Simulation summary

PBEsol run on Ge3 Si1 Ti2 (P2/c) finished: unit cell volume = 180.8 Å³, number of atoms in the cell = 12
PBE run on niobium oxide Nb₂O₅ (Cmmm) finished: unit cell volume (14 atoms) = 196.7 Å³
r²SCAN run on As6 Au1 Bi1 P8 (Pnma) finished: volume of the conventional unit cell = 1548 Å³, number of atoms in the cell = 64
r²SCAN run on Mo2Fe3Si (P63/mmc) finished: unit cell volume = 152.5 Å³, number of formula units Z = 2
r²SCAN run on Ti-Pt-Zn compound TiPtZn₂ (Fm-3m) finished: unit-cell volume (Z = 4) = 229.6 Å³
N12 run on Cd2 Mg1 S1 Te2 (P3m1) finished: unit cell volume = 181.7 Å³, number of formula units Z = 1
r²SCAN run on Ga4As3P (P-43m) finished: volume of the conventional unit cell = 176.6 Å³, number of formula units Z = 1, volume per atom = 22.08 Å³
HSE06+D3 run on Br1 Sb1 Se1 (Pnma) finished: volume of the unit cell = 325.1 Å³, number of formula units Z = 4